First-principles data

Formula  Space group  Theory  Result
Li  Im-3m  DFT-HSE06  unit cell volume 41.42 Å³; number of atoms in the cell 2; volume per atom 20.71 Å³
Ta8Ru3Cu  P4/mmm, no. 123  r2SCAN+SOC  unit cell volume 196.3 Å³; number of formula units Z 1
HgZn2SeTe2  I-4m2  DFT-PBE  unit cell volume 367.7 Å³; number of atoms in the cell 12
zinc-blende ZnS  F-43m  DFT (LDA)  unit cell volume (8 atoms) 148.8 Å³